DFT results

Within DFT-r2SCAN, Sn3W(PO4)6 [R3, no. 146] (at a temperature of 300 K) is found to have a volumetric specific heat at constant volume of 1.93 MJ/(m³ K).
CaB5O7F3 [Cmc2_1, no. 36] (at a temperature of 600 K) was studied in DFT-r2SCAN, where its volumetric specific heat at constant volume equals 3.23 MJ/(m³ K).